Calculated properties

At the rigid-ion Morse (force field) level, CoSnO₃ in R32, No. 155 shows a unit cell volume (hexagonal axes) of 341.5 Å³, a number of formula units Z of 6 and a volume per atom of 11.38 Å³.
According to PBEsol, Li₂HfWO₆ in R3, No. 146 has a unit cell volume (hexagonal axes) of 318.0 Å³, a number of atoms in the cell of 30 and a volume per atom of 10.60 Å³.
At the PBEsol level, VSe in P6₃/mmc, No. 194 (remark: not the ground state) shows a unit cell volume (4 atoms) of 66.56 Å³.
According to PBEsol, HfSiS in P4/nmm, No. 129 has a unit cell volume of 97.09 Å³ and a number of atoms in the cell of 6.
According to PBEsol, rocksalt PbTe in Fm3̄m, No. 225 has a unit cell volume (8 atoms) of 266.6 Å³.
At the r2SCAN level, Pt₇Al₃O₆ in R3̄m, No. 166 shows a unit cell volume (hexagonal axes, 48 atoms) of 565.4 Å³ and a volume per atom of 11.78 Å³.
According to PBE, CaFe3Al9 in R32 has a unit cell volume (hexagonal axes, 78 atoms) of 1300 Å³.
At the r2SCAN+rVV10 level, C14H15NOS in Pc shows a unit cell volume (Z = 2) of 600.3 Å³ and a volume per atom of 9.380 Å³.
At the r2SCAN level, face-centered cubic Ni shows a unit cell volume of 42.16 Å³ and a number of atoms in the cell of 4.
According to HSE06, SbSO₃F in P2₁/m, No. 11 has a unit cell volume (Z = 2) of 215.8 Å³ and a volume per atom of 17.98 Å³.
According to PBEsol, K₂NaLi₃Ni₂O₄ in C222, No. 21 has a unit cell volume of 323.9 Å³ and a number of atoms in the cell of 24.
According to r2SCAN, Ag₂Sb₂O₇ in C2/m, No. 12 has a unit cell volume of 324.5 Å³ and a number of atoms in the cell of 22.
According to PW91, TiSi₂ in Fm3̄m, No. 225 has a unit cell volume (12 atoms) of 215.2 Å³.
According to r2SCAN+D3(BJ), In₂TeSe in R3m, No. 160 has a unit cell volume (hexagonal axes) of 392.5 Å³ and a number of atoms in the cell of 12.
At the PBEsol level, TaWO₄ in Cmmm, No. 65 shows a unit cell volume (12 atoms) of 136.3 Å³.
According to r2SCAN, La₄FeRu₃As₄O₄ in P4̄2m, No. 111 has a unit cell volume of 290.6 Å³, a number of atoms in the cell of 16 and a volume per atom of 18.16 Å³.
At the r2SCAN level, NbMoBe₄ in P6₃mc, No. 186 shows a unit cell volume of 131.6 Å³ and a number of formula units Z of 2.
According to PBEsol, IrCo₅ in C2/m, No. 12 has a unit cell volume (Z = 2) of 133.2 Å³.
According to HSE06, AuBiOTe in Cmme, No. 67 has a unit cell volume of 346.7 Å³ and a number of atoms in the cell of 16.
At the MACE-MPA-0 (machine-learned potential) level, Sr₂HfNbSe₆ in P4/mmm, No. 123 shows a unit cell volume of 272.1 Å³ and a number of atoms in the cell of 10.
According to PBEsol, Sc₄HfN₄ in I4/m, No. 87 has a unit cell volume of 225.5 Å³ and a number of formula units Z of 2.
At the HSE06 level, Ta3V2 in Fmmm shows a unit cell volume of 323.2 Å³ and a number of formula units Z of 4.
According to OFR2, Co2PtTiSi2 in P-4m2 has a unit cell volume of 84.71 Å³ and a number of formula units Z of 1.
According to MEAM (force field), LiMg₇ in P6̄m2, No. 187 has a unit cell volume of 182.2 Å³ and a number of formula units Z of 1.